6H-carborundum (space group P6$_3$mc), uniaxial strain ε = +3% along [0001] by r²SCAN => theoretical energy band gap 2.26 eV; vs observed: unstrained SiC (6H, P63mc): band gap = 3.0 eV (300 K)
orthorhombic AlSbTe (space group Pmc2$_1$) by r2SCANh => theoretical smallest direct band-gap energy E$_g$,dir 2.28 eV, volumetric mass density 4.35 g/cm^3
diamond (carbon), (001) in-plane biaxial strain of +1.6% by PET-OMat-S (machine-learned potential) => strain energy per atom 9.457 meV/atom, direction-averaged in-plane stress σ$_{ip}$ (positive for tension) 16.45 GPa
rhombohedral CoPdF$_6$ (space group R$\bar{3}$) by r²SCAN => enthalpy of formation -1.82 eV per atom